DFT results

r2SCAN+rVV10 shifted to the HSE06 gap predicts that CuScSnTe3 (space group P21/m) has a refractive index at long wavelengths of 3.82, an electronic permittivity of 14.6, a refractive index at 589 nm of 5.32, a birefringence at long wavelengths of 0.305, a birefringence at 589 nm of 0.618 and an onset of direct absorption at 1 per μm of 1.65 eV.
r2SCAN+U shifted to the HSE06 gap predicts that MgNiCo3O8 (space group R-3m) has a refractive index at long wavelengths of 2.56, an electronic permittivity of 6.56, a refractive index at 589 nm of 2.90, a birefringence at long wavelengths of 0.358, a birefringence at 589 nm of 0.485 and an onset of direct absorption at 1 per μm of 2.45 eV.
r2SCAN+U+rVV10 shifted to the HSE06 gap predicts that Rb2NiCl6 (space group Fm-3m) has a refractive index at long wavelengths of 2.13, an electronic permittivity of 4.54, a refractive index at 589 nm of 2.66, an onset of direct absorption at 1 per μm of 2.28 eV, a calculated onset above band gap of 0.63 eV and an onset of direct absorption at 10 per μm of 2.37 eV.
r2SCAN+rVV10 shifted to the HSE06 gap predicts that TlCuPaSe3 (space group Cmcm) has a refractive index at long wavelengths of 2.63, an electronic permittivity of 6.93, a refractive index at 589 nm of 2.83, a birefringence at long wavelengths of 0.164, a birefringence at 589 nm of 0.236 and an onset of direct absorption at 1 per μm of 2.32 eV.
r2SCAN+rVV10 shifted to the HSE06 gap gives skutterudite Sn3Ir2Te3 a refractive index at long wavelengths of 3.84, an electronic permittivity of 14.7, a refractive index at 589 nm of 4.93, a birefringence at long wavelengths of 0.005, a birefringence at 589 nm of 0.034 and an onset of direct absorption at 1 per μm of 1.25 eV.
r2SCAN+U shifted to the HSE06 gap gives AgVO(AsO4) (space group P21/c) a refractive index at long wavelengths of 2.06, an electronic permittivity of 4.26, a refractive index at 589 nm of 2.14, a birefringence at long wavelengths of 0.204, a birefringence at 589 nm of 0.244 and a Abbe number of 15.
r2SCAN shifted to the HSE06 gap predicts that K2Ce(NO3)6 (space group P21/c) has a refractive index at long wavelengths of 1.77, an electronic permittivity of 3.12, a refractive index at 589 nm of 1.84, a birefringence at long wavelengths of 0.045, a birefringence at 589 nm of 0.057 and a Abbe number of 10. In the lab, K2Ce(NO3)6 (phase not stated) shows a refractive index of 1.681 (at 589 nm, middle principal value).
r2SCAN shifted to the HSE06 gap gives TbTmO2(OH)2 (space group Pm) a refractive index at long wavelengths of 1.83, an electronic permittivity of 3.36, a refractive index at 589 nm of 1.86, a birefringence at long wavelengths of 0.048, a birefringence at 589 nm of 0.049 and a Abbe number of 53.
r2SCAN shifted to the HSE06 gap with spin–orbit coupling gives Sr2ZnO2IBr (space group I4mm) a refractive index at long wavelengths of 1.98, an electronic permittivity of 3.92, a refractive index at 589 nm of 2.03, a birefringence at long wavelengths of 0.030, a birefringence at 589 nm of 0.037 and a Abbe number of 29.
r2SCAN+rVV10 shifted to the HSE06 gap predicts that BaPaTaS6 (space group P-31c) has a refractive index at long wavelengths of 2.58, an electronic permittivity of 6.66, a refractive index at 589 nm of 2.93, a birefringence at long wavelengths of 0.191, a birefringence at 589 nm of 0.296 and an onset of direct absorption at 1 per μm of 2.51 eV.
r2SCAN shifted to the HSE06 gap gives PbBeF4 (space group I41/amd) a refractive index at long wavelengths of 1.59, an electronic permittivity of 2.54, a refractive index at 589 nm of 1.61, a birefringence at long wavelengths of 0.029, a birefringence at 589 nm of 0.029 and a Abbe number of 49. Experimentally, PbBeF4 (phase not stated) has a refractive index of 1.612 (at 589 nm, least principal value).
r2SCAN+rVV10 shifted to the HSE06 gap gives C18H18O4 (space group P-1) a refractive index at long wavelengths of 1.79, an electronic permittivity of 3.22, a refractive index at 589 nm of 1.86, a birefringence at long wavelengths of 0.546, a birefringence at 589 nm of 0.662 and a Abbe number of 15.
r2SCAN shifted to the HSE06 gap predicts that NpS2 (space group Fm-3m) has a refractive index at long wavelengths of 2.80, an electronic permittivity of 7.87, a refractive index at 589 nm of 3.12, an onset of direct absorption at 1 per μm of 2.48 eV, a calculated onset above band gap of 0.59 eV and an onset of direct absorption at 10 per μm of 2.71 eV.
r2SCAN+rVV10 shifted to the HSE06 gap gives NaCu3TiTe4 (space group P-43m) a refractive index at long wavelengths of 2.78, an electronic permittivity of 7.74, a refractive index at 589 nm of 3.36, an onset of direct absorption at 1 per μm of 2.35 eV, a calculated onset above band gap of 0.41 eV and an onset of direct absorption at 10 per μm of 2.45 eV.
r2SCAN shifted to the HSE06 gap gives Li3Bi2ScS6 (space group C2/m) a refractive index at long wavelengths of 2.83, an electronic permittivity of 8.04, a refractive index at 589 nm of 3.12, a birefringence at long wavelengths of 0.221, a birefringence at 589 nm of 0.331 and an onset of direct absorption at 1 per μm of 2.99 eV.
r2SCAN shifted to the HSE06 gap predicts that Sr2ZnRhO6 (space group R-3) has a refractive index at long wavelengths of 3.09, an electronic permittivity of 9.55, a refractive index at 589 nm of 2.15, a birefringence at long wavelengths of 0.061, a birefringence at 589 nm of 0.426 and an onset of direct absorption at 1 per μm of 1.32 eV.